DFT results

LaOSe in Cmce, #64 | HSE06+D3 | volume of the unit cell (24 atoms) 480.2 Å³ | volume per atom 20.01 Å³
BeCu$_2$GeS$_4$ in I$\bar{4}$2m, #121 | DFT (LDA) | volume of the unit cell 262.8 Å³ | number of formula units Z 2 | volume per atom 16.43 Å³
Hf5Te4 in I4/m | DFT-r2SCAN | volume of the unit cell (18 atoms) 435.6 Å³
Ba14SrPd in Amm2 | DFT-r2SCAN | volume of the unit cell (32 atoms) 1973 Å³